DFT results

We ran G₀W₀@r2SCAN on SbAs<sub>3</sub>Te<sub>6</sub> (space group P2<sub>1</sub>/m, No. 11) and found that its calculated G0W0 band gap used for the scissor correction of the spectrum is 0.65 eV and its calculated E<sub>g</sub> (G0W0) is 0.65 eV.